First-principles data

With r2SCAN, we obtain for the (110) surface of ErZrSb [I4/mmm] (terminated by Zr over ErSb) an electron work function of 3.40 eV.
Calculations on a neutral Ni monovacancy (V_Ni) in SrMg₁₁Ni [C2/m] (52-atom cell) with PBEsol yield an electronic DOS in a window of about ±0.4 eV centered on the Fermi energy of 0.544 states/eV per atom.
Calculations on ZrNiPdSn [F4̄3m] with r2SCAN yield a bare conduction-electron plasma energy Ep of 3.99 eV, a first (lowest) plasmon energy of 14.55 eV, a solar absorptance at zero transmittance of 51 %, a VLT (10 nm film) of 27 % and an average interband ε₂ between 800 and 2500 nm of 21.
With r2SCAN, we obtain for LaNiAg [Cmcm] a 4d orbital population per Ag atom (occupied states) of 9.8 and an occupied Ag 4d band centre relative to EF of -4.87 eV.